{"compound": "junction between InₓGa₁₋ₓAs (x = 0.125) and In₀.₀₆₂₅Al₀.₄₃₇₅Ga₀.₅As, pseudomorphic on In₀.₁₂₅Ga₀.₈₇₅As(001)", "method": "HSE06 with spin–orbit coupling", "conduction band offset (In₀.₀₆₂₅Al₀.₄₃₇₅Ga₀.₅As relative to In₀.₁₂₅Ga₀.₈₇₅As) [eV]": 0.484, "valence band offset (In₀.₁₂₅Ga₀.₈₇₅As relative to In₀.₀₆₂₅Al₀.₄₃₇₅Ga₀.₅As) [eV]": 0.240, "calculated Eg(In₀.₁₂₅Ga₀.₈₇₅As) [eV]": 1.05, "calculated Eg(In₀.₀₆₂₅Al₀.₄₃₇₅Ga₀.₅As) [eV]": 1.78}
{"compound": "KTa0.75Nb0.25O3/NaNbO3 on KTa0.75Nb0.25O3(001)", "method": "a dielectric-dependent hybrid with spin–orbit coupling", "remark": "this method failed a lab check: barrier for electrons", "conduction band offset (NaNbO₃ relative to KTa₀.₇₅Nb₀.₂₅O₃) [eV]": -0.115}
{"compound": "junction between MgₓZn₁₋ₓO (x = 0.1875) and MgₓZn₁₋ₓO (x = 0.0625), pseudomorphic on GaN(10−10)", "method": "HSE06 with spin–orbit coupling", "conduction band offset (Mg₀.₀₆₂₅Zn₀.₉₃₇₅O relative to Mg₀.₁₈₇₅Zn₀.₈₁₂₅O) [eV]": -0.150, "calculated Eg(Mg₀.₁₈₇₅Zn₀.₈₁₂₅O) [eV]": 2.847, "calculated Eg(Mg₀.₀₆₂₅Zn₀.₉₃₇₅O) [eV]": 2.605}
{"compound": "junction between In₀.₀₆₂₅Ga₀.₉₃₇₅As₀.₈₁₂₅P₀.₁₈₇₅ and Ge, pseudomorphic on GaAs(110)", "method": "HSE06 with spin–orbit coupling", "remark": "this method failed a lab check: barrier for electrons", "conduction band offset (Ge relative to In₀.₀₆₂₅Ga₀.₉₃₇₅As₀.₈₁₂₅P₀.₁₈₇₅) [eV]": -0.0361}
{"compound": "junction between LaScO₃ and Sr₀.₅Pb₀.₅Zr₀.₂₅Hf₀.₇₅O₃, pseudomorphic on LaScO₃(001)", "method": "a dielectric-dependent hybrid with spin–orbit coupling", "remark": "this method failed a lab check: barrier for electrons", "conduction band offset (Sr₀.₅Pb₀.₅Zr₀.₂₅Hf₀.₇₅O₃ relative to LaScO₃) [eV]": -1.116}
{"compound": "junction between Si₁₋ₓSnₓ (x = 0.125) and Si₀.₂₈₁₂₅Ge₀.₆₅₆₂₅Sn₀.₀₆₂₅, pseudomorphic on Si₀.₂₅Ge₀.₇₅(001)", "method": "HSE06 with spin–orbit coupling", "conduction band offset (Si₀.₂₈₁₂₅Ge₀.₆₅₆₂₅Sn₀.₀₆₂₅ relative to Si₀.₈₇₅Sn₀.₁₂₅) [eV]": 0.393, "valence band offset (Si₀.₈₇₅Sn₀.₁₂₅ relative to Si₀.₂₈₁₂₅Ge₀.₆₅₆₂₅Sn₀.₀₆₂₅) [eV]": -0.353, "calculated Eg(Si₀.₈₇₅Sn₀.₁₂₅) [eV]": 0.768, "calculated Eg(Si₀.₂₈₁₂₅Ge₀.₆₅₆₂₅Sn₀.₀₆₂₅) [eV]": 0.808}
{"compound": "junction between Hg₀.₁₈₇₅Mg₀.₈₁₂₅S₀.₄₃₇₅Se₀.₁₈₇₅Te₀.₃₇₅ and ZnTe, pseudomorphic on ZnTe(001)", "method": "HSE06 with spin–orbit coupling", "conduction band offset (ZnTe relative to Hg₀.₁₈₇₅Mg₀.₈₁₂₅S₀.₄₃₇₅Se₀.₁₈₇₅Te₀.₃₇₅) [eV]": 0.759, "valence band offset (Hg₀.₁₈₇₅Mg₀.₈₁₂₅S₀.₄₃₇₅Se₀.₁₈₇₅Te₀.₃₇₅ relative to ZnTe) [eV]": -0.844, "calculated Eg(Hg₀.₁₈₇₅Mg₀.₈₁₂₅S₀.₄₃₇₅Se₀.₁₈₇₅Te₀.₃₇₅) [eV]": 2.074, "calculated Eg(ZnTe) [eV]": 1.989}
{"compound": "junction between GaAs and Si₀.₀₃₁₂₅Ge₀.₈₄₃₇₅Sn₀.₁₂₅, pseudomorphic on Ge(110)", "method": "HSE06 with spin–orbit coupling", "remark": "this method failed a lab check: barrier for electrons", "conduction band offset (Si₀.₀₃₁₂₅Ge₀.₈₄₃₇₅Sn₀.₁₂₅ relative to GaAs) [eV]": -0.167}
{"compound": "junction between InAs₁₋ₓPₓ (x = 0.8125) and InₓAl₁₋ₓP (x = 0.9375), pseudomorphic on InP(110)", "method": "HSE06 with spin–orbit coupling", "conduction band offset (In₀.₉₃₇₅Al₀.₀₆₂₅P relative to InAs₀.₁₈₇₅P₀.₈₁₂₅) [eV]": 0.123, "valence band offset (InAs₀.₁₈₇₅P₀.₈₁₂₅ relative to In₀.₉₃₇₅Al₀.₀₆₂₅P) [eV]": 0.164, "calculated Eg(InAs₀.₁₈₇₅P₀.₈₁₂₅) [eV]": 1.180, "calculated Eg(In₀.₉₃₇₅Al₀.₀₆₂₅P) [eV]": 1.468}
{"compound": "junction between ZnₓCd₁₋ₓSe (x = 0.4375) and Zn₀.₁₂₅Cd₀.₂₅Mg₀.₆₂₅Se, pseudomorphic on InP(001)", "method": "HSE06 with spin–orbit coupling", "conduction band offset (Zn₀.₁₂₅Cd₀.₂₅Mg₀.₆₂₅Se relative to Zn₀.₄₃₇₅Cd₀.₅₆₂₅Se) [eV]": 0.535, "valence band offset (Zn₀.₄₃₇₅Cd₀.₅₆₂₅Se relative to Zn₀.₁₂₅Cd₀.₂₅Mg₀.₆₂₅Se) [eV]": 0.465, "calculated Eg(Zn₀.₄₃₇₅Cd₀.₅₆₂₅Se) [eV]": 1.68, "calculated Eg(Zn₀.₁₂₅Cd₀.₂₅Mg₀.₆₂₅Se) [eV]": 2.68}
{"compound": "junction between In₀.₁₈₇₅Al₀.₅Ga₀.₃₁₂₅As and In₀.₃₇₅Ga₀.₆₂₅As₀.₈₁₂₅Sb₀.₁₈₇₅, pseudomorphic on InP(001)", "method": "HSE06 with spin–orbit coupling", "conduction band offset (In₀.₃₇₅Ga₀.₆₂₅As₀.₈₁₂₅Sb₀.₁₈₇₅ relative to In₀.₁₈₇₅Al₀.₅Ga₀.₃₁₂₅As) [eV]": -0.496, "valence band offset (In₀.₁₈₇₅Al₀.₅Ga₀.₃₁₂₅As relative to In₀.₃₇₅Ga₀.₆₂₅As₀.₈₁₂₅Sb₀.₁₈₇₅) [eV]": -0.390, "calculated Eg(In₀.₁₈₇₅Al₀.₅Ga₀.₃₁₂₅As) [eV]": 1.39, "calculated Eg(In₀.₃₇₅Ga₀.₆₂₅As₀.₈₁₂₅Sb₀.₁₈₇₅) [eV]": 0.505}
{"compound": "junction between AlₓGa₁₋ₓN (x = 0.3125) and AlN, pseudomorphic on Al₀.₃₁₂₅Ga₀.₆₈₇₅N(0001)", "method": "HSE06 with spin–orbit coupling", "conduction band offset (AlN relative to Al₀.₃₁₂₅Ga₀.₆₈₇₅N) [eV]": 1.022, "calculated Eg(Al₀.₃₁₂₅Ga₀.₆₈₇₅N) [eV]": 3.878, "calculated Eg(AlN) [eV]": 5.252}
{"compound": "junction between ZnₓCd₁₋ₓS (x = 0.5625) and ZnS₁₋ₓTeₓ (x = 0.4375), pseudomorphic on GaAs(001)", "method": "HSE06 with spin–orbit coupling", "conduction band offset (ZnS₀.₅₆₂₅Te₀.₄₃₇₅ relative to Zn₀.₅₆₂₅Cd₀.₄₃₇₅S) [eV]": 0.641, "valence band offset (Zn₀.₅₆₂₅Cd₀.₄₃₇₅S relative to ZnS₀.₅₆₂₅Te₀.₄₃₇₅) [eV]": -1.037, "calculated Eg(Zn₀.₅₆₂₅Cd₀.₄₃₇₅S) [eV]": 2.596, "calculated Eg(ZnS₀.₅₆₂₅Te₀.₄₃₇₅) [eV]": 2.200}
{"compound": "junction between InₓGa₁₋ₓAs (x = 0.625) and InₓGa₁₋ₓP (x = 0.9375), pseudomorphic on InP(110)", "method": "HSE06 with spin–orbit coupling", "conduction band offset (In₀.₉₃₇₅Ga₀.₀₆₂₅P relative to In₀.₆₂₅Ga₀.₃₇₅As) [eV]": 0.326, "valence band offset (In₀.₆₂₅Ga₀.₃₇₅As relative to In₀.₉₃₇₅Ga₀.₀₆₂₅P) [eV]": 0.472, "calculated Eg(In₀.₆₂₅Ga₀.₃₇₅As) [eV]": 0.553, "calculated Eg(In₀.₉₃₇₅Ga₀.₀₆₂₅P) [eV]": 1.351}
{"compound": "junction between ZnTe and Zn₀.₁₈₇₅Mg₀.₈₁₂₅Se₀.₅Te₀.₅, pseudomorphic on ZnTe(001)", "method": "HSE06 with spin–orbit coupling", "conduction band offset (Zn₀.₁₈₇₅Mg₀.₈₁₂₅Se₀.₅Te₀.₅ relative to ZnTe) [eV]": -0.189, "valence band offset (ZnTe relative to Zn₀.₁₈₇₅Mg₀.₈₁₂₅Se₀.₅Te₀.₅) [eV]": 0.878, "calculated Eg(ZnTe) [eV]": 1.99, "calculated Eg(Zn₀.₁₈₇₅Mg₀.₈₁₂₅Se₀.₅Te₀.₅) [eV]": 2.68}
{"compound": "junction between CdₓMg₁₋ₓTe (x = 0.625) and CdₓMg₁₋ₓTe (x = 0.25), pseudomorphic on CdS₀.₀₆₂₅Te₀.₉₃₇₅(001)", "method": "HSE06 with spin–orbit coupling", "conduction band offset (Cd₀.₂₅Mg₀.₇₅Te relative to Cd₀.₆₂₅Mg₀.₃₇₅Te) [eV]": 0.353, "valence band offset (Cd₀.₆₂₅Mg₀.₃₇₅Te relative to Cd₀.₂₅Mg₀.₇₅Te) [eV]": 0.260, "calculated Eg(Cd₀.₆₂₅Mg₀.₃₇₅Te) [eV]": 1.855, "calculated Eg(Cd₀.₂₅Mg₀.₇₅Te) [eV]": 2.468}
{"compound": "junction between CaSnO₃ and SrHfₓSn₁₋ₓO₃ (x = 0.5), pseudomorphic on SrHf₀.₅Sn₀.₅O₃(001)", "method": "a dielectric-dependent hybrid with spin–orbit coupling", "remark": "this method failed a lab check: barrier for electrons", "conduction band offset (SrHf₀.₅Sn₀.₅O₃ relative to CaSnO₃) [eV]": 2.284}
{"compound": "ZnTe/Cd0.75Mg0.25Se0.9375Te0.0625 on ZnTe(001)", "method": "HSE06 with spin–orbit coupling", "conduction band offset (Cd₀.₇₅Mg₀.₂₅Se₀.₉₃₇₅Te₀.₀₆₂₅ relative to ZnTe) [eV]": -1.103, "valence band offset (ZnTe relative to Cd₀.₇₅Mg₀.₂₅Se₀.₉₃₇₅Te₀.₀₆₂₅) [eV]": 0.866, "calculated Eg(ZnTe) [eV]": 1.989, "calculated Eg(Cd₀.₇₅Mg₀.₂₅Se₀.₉₃₇₅Te₀.₀₆₂₅) [eV]": 1.752}
{"compound": "junction between AlₓGa₁₋ₓP (x = 0.9375) and AlₓGa₁₋ₓAs (x = 0.9375), pseudomorphic on In₀.₃₁₂₅Al₀.₆₈₇₅P(001)", "method": "HSE06 with spin–orbit coupling", "conduction band offset (Al₀.₉₃₇₅Ga₀.₀₆₂₅As relative to Al₀.₉₃₇₅Ga₀.₀₆₂₅P) [eV]": 0.346, "valence band offset (Al₀.₉₃₇₅Ga₀.₀₆₂₅P relative to Al₀.₉₃₇₅Ga₀.₀₆₂₅As) [eV]": -0.450, "calculated Eg(Al₀.₉₃₇₅Ga₀.₀₆₂₅P) [eV]": 1.984, "calculated Eg(Al₀.₉₃₇₅Ga₀.₀₆₂₅As) [eV]": 1.880}
{"compound": "junction between In₀.₁₈₇₅Ga₀.₈₁₂₅As₀.₂₅Sb₀.₇₅ and InₓAl₁₋ₓSb (x = 0.1875), pseudomorphic on GaSb(001)", "method": "HSE06 with spin–orbit coupling", "conduction band offset (In₀.₁₈₇₅Al₀.₈₁₂₅Sb relative to In₀.₁₈₇₅Ga₀.₈₁₂₅As₀.₂₅Sb₀.₇₅) [eV]": 0.777, "valence band offset (In₀.₁₈₇₅Ga₀.₈₁₂₅As₀.₂₅Sb₀.₇₅ relative to In₀.₁₈₇₅Al₀.₈₁₂₅Sb) [eV]": 0.217, "calculated Eg(In₀.₁₈₇₅Ga₀.₈₁₂₅As₀.₂₅Sb₀.₇₅) [eV]": 0.313, "calculated Eg(In₀.₁₈₇₅Al₀.₈₁₂₅Sb) [eV]": 1.31}
{"compound": "junction between InAs and InₓAl₁₋ₓAs (x = 0.625), pseudomorphic on InAs₀.₇₅P₀.₂₅(001)", "method": "HSE06 with spin–orbit coupling", "conduction band offset (In₀.₆₂₅Al₀.₃₇₅As relative to InAs) [eV]": 0.485, "valence band offset (InAs relative to In₀.₆₂₅Al₀.₃₇₅As) [eV]": 0.151, "calculated Eg(InAs) [eV]": 0.308, "calculated Eg(In₀.₆₂₅Al₀.₃₇₅As) [eV]": 0.943}
{"compound": "junction between GaAs and AlP₁₋ₓSbₓ (x = 0.3125), pseudomorphic on GaAs(001)", "method": "HSE06 with spin–orbit coupling", "conduction band offset (AlP₀.₆₈₇₅Sb₀.₃₁₂₅ relative to GaAs) [eV]": -0.049, "valence band offset (GaAs relative to AlP₀.₆₈₇₅Sb₀.₃₁₂₅) [eV]": 0.170, "calculated Eg(GaAs) [eV]": 1.304, "calculated Eg(AlP₀.₆₈₇₅Sb₀.₃₁₂₅) [eV]": 1.424}
{"compound": "junction between KₓNa₁₋ₓNbO₃ (x = 0.5) and LaₓY₁₋ₓScO₃ (x = 0.5), pseudomorphic on K₀.₅Na₀.₅NbO₃(001)", "method": "a dielectric-dependent hybrid with spin–orbit coupling", "remark": "this method failed a lab check: barrier for electrons", "conduction band offset (La₀.₅Y₀.₅ScO₃ relative to K₀.₅Na₀.₅NbO₃) [eV]": 3.223}
{"compound": "junction between ZnₓCd₁₋ₓSe (x = 0.375) and MgS, pseudomorphic on Zn₀.₆₂₅Cd₀.₃₇₅Se(001)", "method": "HSE06 with spin–orbit coupling", "conduction band offset (MgS relative to Zn₀.₃₇₅Cd₀.₆₂₅Se) [eV]": 1.26, "valence band offset (Zn₀.₃₇₅Cd₀.₆₂₅Se relative to MgS) [eV]": 1.47, "calculated Eg(Zn₀.₃₇₅Cd₀.₆₂₅Se) [eV]": 1.60, "calculated Eg(MgS) [eV]": 4.33}